trigonal CsYGeBr6 (space group P312) was studied in r²SCAN+rVV10 shifted to the HSE06 gap, where its no(589 nm) equals 1.95 and its n (E ∥ c, λ = 589 nm) equals 1.90.

Si-La-Zr-P-O glass (cation ratio Si:La:Zr:P = 70:13:10:7) was studied in r²SCAN+rVV10 (remark: a learned potential made the glass), where its electronic dielectric constant equals 2.61 and its static dielectric constant ε0 equals 6.78.